Calculated properties

We ran DFT-PBEsol on In$_{3}$N$_{2}$As [I-4m2] and found that its lowest optical-branch frequency at the BZ center (negative for an imaginary mode) is 57.75 cm⁻¹.
We ran PET-OMAD-S (machine-learned potential) on LuLiSSe [R-3m] and found that its lowest optical-branch frequency at the BZ center (negative for an imaginary mode) is 52.26 cm⁻¹.
We ran DFT-HSE06 on Cd2MnS3 [P63mc] (on the lattice of Cd2ZnS3) and found that its lowest optical-branch frequency at the BZ center (negative for an imaginary mode) is 25.76 cm⁻¹.
We ran DFT-PBEsol on WRu$_{4}$Al$_{3}$ [I4/mmm] (-0.75% uniaxial strain along [100]) and found that its lowest optical-branch frequency at the BZ center (negative for an imaginary mode) is 131.5 cm⁻¹.
When Sc$_{2}$HfC$_{2}$ [Immm] is calculated with DFT-HSE06, the lowest optical-branch frequency at the BZ center (negative for an imaginary mode) is 115.1 cm⁻¹.
When LaRhBN [P4/nmm] is calculated with DFT-PBEsol, the lowest optical-branch frequency at the BZ center (negative for an imaginary mode) is 109.7 cm⁻¹, the c-axis electron-phonon resistivity at 300 K is 18.27 uOhm cm and the average distance an electron travels between collisions at 300 K is 12.77 nm.
When Rh$_{3}$Sb [I4/mmm] is calculated with DFT-HSE06, the lowest optical-branch frequency at the BZ center (negative for an imaginary mode) is -240.4 cm⁻¹.
When RbSiH$_{2}$ [C2] (+2% biaxial strain in the (100) plane) is calculated with DFT-PBEsol, the lowest optical-branch frequency at the BZ center (negative for an imaginary mode) is 54.56 cm⁻¹, the mean clamped-ion dielectric constant is 3.509 and the zero-frequency electronic refractive index (directional average) is 1.873.